Calculated properties

SrTe (strontium telluride) in #194 by r²SCAN+rVV10 -> energy separation between the two highest valence bands 0.00 eV
Na3PdIn3O8 in #166 by DFT-r2SCAN -> energy separation between the two highest valence bands 0.00 eV
Fr2GeTe3O12 in R-3m by DFT-r2SCAN -> energy separation between the two highest valence bands 0.06 eV
KLiNd2Mo4O16 in C2/c by DFT-r2SCAN -> energy separation between the two highest valence bands 0.00 eV
RbInSb in #12 by r²SCAN+rVV10 -> energy separation between the two highest valence bands 0.57 eV
ZnBeSe2 in #115 by DFT-r2SCAN -> energy separation between the two highest valence bands 0.00 eV
Ba3Al2As4 in #15 by r²SCAN+rVV10 -> energy separation between the two highest valence bands 0.20 eV
Lu7YO12 in #24 by DFT-r2SCAN -> energy separation between the two highest valence bands 0.00 eV